First-principles data

* Ge2TeSe (Pm): PBE unit cell volume (4 atoms) 104.9 Å³
* Tl₃Sc₂CrTe₆ (C2/m): r2SCAN+rVV10 unit cell volume 724.1 Å³, number of atoms in the cell 24
* rock-salt LaAs: r2SCAN+rVV10 unit cell volume (Z = 4) 235.6 Å³
* CoCu (C2/m): MEAM (force field) unit cell volume 93.02 Å³, number of formula units Z 4
* Ti₃NbMoGa₃ (P4mm): HSE06 unit cell volume (8 atoms) 128.1 Å³, volume per atom 16.02 Å³
* Cu₂MgMn₃O₈ (P4₃32): r²SCAN unit cell volume 562.2 Å³, number of formula units Z 4
* CaTl2Si2 (P4mm): revPBE+D3(BJ) unit cell volume 143.0 Å³, number of atoms in the cell 5, volume per atom 28.61 Å³
* NiAg7 (Fm-3m): PBEsol unit cell volume (32 atoms) 507.6 Å³, volume per atom 15.86 Å³
* chalcopyrite CuInS2 (I-42d): PBE unit cell volume 349.6 Å³, number of atoms in the cell 16
* Na₄BaAs₂ (R3̄m): r2SCAN+D4 unit cell volume (hexagonal axes, Z = 3) 561.9 Å³
* Zr₂RuRh (Amm2): HSE06 unit cell volume 281.7 Å³, number of atoms in the cell 16
* CsCl2F (P4/mmm): r2SCAN+rVV10 unit cell volume 117.9 Å³, number of atoms in the cell 4
* ScIr2Pb (Fm-3m): r²SCAN unit cell volume 280.3 Å³, number of atoms in the cell 16
* SrY₃Mg₄ (P4/mmm): HISS unit cell volume 239.8 Å³, number of atoms in the cell 8
* MAX-phase V₂GaC: MACE-MPA-0 (machine-learned potential) unit cell volume 95.71 Å³, number of atoms in the cell 8, volume per atom 11.96 Å³
* Na₂AgCrCl₆ (P2₁/c): r2SCAN+U unit cell volume 438.8 Å³, number of formula units Z 2, volume per atom 21.94 Å³
* α-quartz GeO2 (P3221): PET-MAD-S 1.6 (machine-learned potential) unit cell volume (9 atoms) 123.2 Å³
* TiCrSi2 (Cmmm): r²SCAN unit cell volume (Z = 12) 646.6 Å³
* Y2Ni4RuGe3 (P-4m2): r²SCAN unit cell volume 157.7 Å³, number of atoms in the cell 10, volume per atom 15.77 Å³
* Na₂TlPS₄ (I4̄2m): PET-OMat-S (machine-learned potential) unit cell volume (Z = 2) 413.0 Å³
* Sc₁₁Ga₂₀TcO₄₈ (F222): r²SCAN unit cell volume (320 atoms) 3434 Å³, volume per atom 10.73 Å³
* D019 WCo₃: PBEsol unit cell volume (8 atoms) 89.07 Å³
* anatase HfO₂: WC unit cell volume 168.1 Å³, number of atoms in the cell 12
* Sr₂CuFeO₃S (P4/nmm): r²SCAN unit cell volume (16 atoms) 236.6 Å³, volume per atom 14.79 Å³